Computed values

Task: estimate the hybrid DFT (HSE06) result for a vacant Cd site (VCd) in wurtz-stannite AgCd$_2$GaS$_4$ (remark: further charges may be stable).
Answer: transition level ε(-/2+) measured from the VBM 0.68 eV, transition level ε(-/2+) measured down from the CBM 1.54 eV, transition level ε(2-/-) measured from the VBM 0.83 eV and transition level ε(2-/-) measured down from the CBM 1.39 eV

Q: What does r2SCAN+rVV10 give for cubic La$_2$NiGa$_6$ (Fm-3m)?
A: The formation energy is -0.6 eV per atom.

Task: estimate the DFT (r2SCAN) result for rhombohedral YMg$_2$Ag$_2$Sn$_2$ (R-3m).
Answer: unscreened free-carrier plasma energy ħω_p 4.42 eV, lowest-energy plasmon 12.57 eV, absorptance averaged over the solar spectrum in the opaque limit 48 %, visible transmittance T$_{vis}$ at a film thickness of 10 nm 20 %, hyperbolic bandwidth 0.00 eV and mean imaginary dielectric constant ε₂ due to interband transitions at wavelengths of 800 to 2500 nm 12

Q: What does DFT (r2SCAN) give for tetragonal Ta$_2$Fe$_6$B (I4/mmm)?
A: The average Ta Bader charge is 1.07 e, the average Fe Bader charge is -0.24 e and the average B Bader charge is -0.73 e.

Q: What does DFT (PBEsol) give for tetragonal tin selenide (I4/m) ((001) plane strained biaxially by +0.8%)?
A: The reciprocal of the direction-averaged inverse hole effective mass is 0.344 m0, the energy relative to the unstrained structure is 0.315 meV per atom and the half-trace of the in-plane stress tensor (compression negative) is 0.223 GPa.
Experimentally, unstrained SnSe (orthorhombic, Pnma) has a hole mass of 0.15 m_e (density-of-states).

Q: What does DFT (r2SCAN) give for cubic CrRh$_3$S$_4$ (P-43m)?
A: The chromium 3d occupation number per atom is 5.4, the DOS-weighted average of E − E$_F$ over occupied Cr 3d states is -3.02 eV, the rhodium 4d occupation number per atom is 8.1, the DOS-weighted average of E − E$_F$ over occupied Rh 4d states is -3.11 eV, the sulfur 3p occupation number per atom is 4.2 and the DOS-weighted average of E − E$_F$ over occupied S 3p states is -5.48 eV.

Q: What does DFT (r2SCAN) give for Nd2NCl3 (Pbcn)?
A: The elastic stiffness C11 is 98.8 GPa, the elastic stiffness C12 is 43.2 GPa, the elastic stiffness C13 is 36.1 GPa, the elastic stiffness C22 is 96.2 GPa, the elastic stiffness C23 is 21.9 GPa and the elastic stiffness C33 is 107 GPa.

Task: estimate the r2SCAN+rVV10 result for a film of Au(111) on PbBr$_2$(100), lattice match 4 (remark: this method failed a lab check: work of separation).
Answer: W$_{sep}$ 0.335 J m⁻²

Task: estimate the DFT (r2SCAN) result for monoclinic Ba$_3$PuO$_6$ (P2$_1$/c).
Answer: calculated direct band gap 0.96 eV

Task: estimate the hybrid DFT (HSE06) result for a vacant Cl site (VCl) in monoclinic InSb$_2$S$_4$Cl (C2/m) (remark: further charges may be stable).
Answer: transition level ε(-/+) measured from the VBM 2.14 eV and transition level ε(-/+) measured down from the CBM 0.06 eV

Task: estimate the r2SCAN with HSE06 band edges result for the H interstitial (H$_{\mathrm{i}}$) in anti-bixbyite magnesium phosphide (at the allowed chemical potentials that minimize its formation energy).
Answer: E$_{form}$ at the VBM (q = +1) 0.08 eV and E$_{form}$ at the VBM (q = -1) 2.96 eV

Q: What does r2SCAN+rVV10 give for a film of InSe(0001) [P6$_3$/mmc] on CaAl$_4$O$_7$(100)?
A: The W$_{sep}$ is 0.31 J m⁻², the minimum distance across the interface d$_{min}$ is 2.91 angstrom and the interface dipole is 0.10 eV.

Task: estimate the r2SCAN+rVV10 result for tetragonal Rb$_2$HgCdCl$_6$ (I4/m).
Answer: average Rb Bader charge 0.88 e, average Hg Bader charge 0.97 e, average Cd Bader charge 1.22 e and average Cl Bader charge -0.66 e

Q: What does Boltzmann equation in r2SCAN give for monoclinic Zn$_3$SeS$_2$ (Cc)?
A: The max/min LTC anisotropy at 300 K (DFT-r2SCAN + BTE) is 1.17, the smallest principal value of the lattice thermal conductivity tensor at 300 K from the Boltzmann transport equation with r²SCAN is 16.52 W m⁻¹ K⁻¹, the r2SCAN BTE mode-averaged phonon linewidth normalized by frequency at 300 K is 1.48 % and the lattice thermal conductivity (κ$_{xx}$ + κ$_{yy}$ + κ$_{zz}$)/3 at 300 K (r2SCAN, BTE) is 17.94 W m⁻¹ K⁻¹.

Task: estimate the DFT (PBEsol) result for V4MoAl (P4/mmm) (at 4 GPa).
Answer: lowest zone-center optical phonon frequency (negative if imaginary) 105.3 cm^-1

Q: What does DFT (r2SCAN) give for orthorhombic Sc$_5$HfNi$_6$ (Immm)?
A: The CIE L* is 65, the CIELAB a* is 2, the CIE b* is -3 and the metric chroma C*$_{ab}$ is 4.

Q: What does r2SCAN+rVV10 give for a film of SrTl(100) on Sc$_2$Si$_2$O$_7$(110)?
A: The minimum distance across the interface d$_{min}$ is 2.48 angstrom and the interface dipole is -0.275 eV.

Task: estimate the r2SCAN+U and HSE06 result for monoclinic BaTmFe$_4$O$_7$ (P2$_1$) (remark: signs depend on the cell's orientation).
Answer: piezoelectric charge constant (d$_{34}$) -15.7 pC/N and piezoelectric charge constant (d$_{36}$) -9.8 pC/N

Q: What does hybrid DFT (HSE06) give for the (010) surface of Sr2GeO4 (Fddd) (13.0 Å film)?
A: The E$_{vac}$ − E$_{VBM}$ is 6.3 eV.

Task: estimate the DFT (r2SCAN) result for rhombohedral Sc$_8$Ge$_3$PS$_4$ (R-3m).
Answer: Re ε$_r$ at 633 nm wavelength 5.5 and dielectric loss factor ε″ at 633 nm wavelength 14

Task: estimate the r2SCAN+rVV10 result for chalcopyrite copper indium sulfide (I-42d).
Answer: crystallographic density D$_x$ 4.81 g/cm3, energy relative to competing phases -33 meV per atom and atomization energy per atom 3.87 eV per atom
In the lab, it shows a density of 4.75 g/cm³ (chalcopyrite).

Task: estimate the DFT (r2SCAN) result for monoclinic K$_3$LiTh$_2$O$_6$ (C2/m).
Answer: average K Bader charge 0.82 e, average Li Bader charge 0.92 e, average Th Bader charge 2.63 e and average O Bader charge -1.44 e

Q: What does DFT (r2SCAN) give for C on O's site next to Ca on Ga's site in beta-Ga2O3 (C2/m)?
A: The transition level ε(2-/0) measured from the VBM is 2.75 eV.

Q: What does r2SCAN+rVV10 give for Au(001) on top of Mo$_2$N(101)?
A: The W$_{sep}$ is 2.88 J m⁻², the W$_{adh}$ (upper limit 2 × metal surface energy) is 2.79 J m⁻², the equilibrium wetting angle θ$_{eq}$ is 0 degrees and the vertical distance across the interface is 1.68 angstrom.

Task: estimate the DFT (r2SCAN) result for tetragonal Ca$_2$Pd$_3$ZnSn$_4$ (P-4m2).
Answer: CIE L* 79, CIELAB a* 4, CIE b* 18 and metric chroma C*$_{ab}$ 18

Task: estimate the HSE06, as a correction to r2SCAN+rVV10 result for the (010) surface of Cu2HgSiSeS3 (Pmn21) (against: water).
Answer: surface ionization energy I from DFT-HSE06 5.72 eV and depth of the HSE06 conduction band minimum below the vacuum level 4.22 eV

Q: What does DFT (r2SCAN) give for Y3Mg3Pd2Cu (P-62m)?
A: The electric field gradient V$_{zz}$ at Pd is 8.36 ×10²¹ V/m², the η$_Q$(Pd) is 0.00, the magnitude of the Pd quadrupole coupling constant is 133 MHz, the highest NQR transition frequency for Pd is 40.0 MHz, the electric field gradient V$_{zz}$ at Cu is 0.43 ×10²¹ V/m² and the η$_Q$(Cu) is 0.00.

Q: What does hybrid DFT (HSE06) give for orthorhombic BaPrAlO$_4$ (Cmcm) (remark: doubtful: it includes the strain energy of another functional's geometry)?
A: The energy relative to the I4mm ordering is 2.230 meV per atom.

Q: What does DFT (r2SCAN) give for monoclinic Cu$_2$CdSiTeS$_3$ (Cm)?
A: The electron effective mass along the b axis is 0.20 m0, the electron effective mass at 9° from c* is 0.22 m0 and the electron effective mass at 9° from the a axis is 0.24 m0.

Q: What does DFT (r2SCAN) give for As on Si's site next to interstitial H in alpha-quartz SiO2 (P3221)?
A: The metastable transition level ε(0/+) measured from the VBM is 1.04 eV, the metastable transition level ε(-/0) measured from the VBM is 6.17 eV and the metastable transition level ε(2-/-) measured from the VBM is 5.84 eV.

Task: estimate the hybrid DFT (HSE06) result for tetragonal ZrTiAgIn (P4mm) (in the unit cell of ZrTiCuIn) (remark: doubtful).
Answer: Fermi-surface average of v$_F$ 3.703 10⁵ m/s

Task: estimate the DFT (r2SCAN) result for Ga2MgN4Pb (I-42m) (in the unit cell of MgGa2SnN4).
Answer: lowest zone-center optical phonon frequency (negative if imaginary) 139.2 cm^-1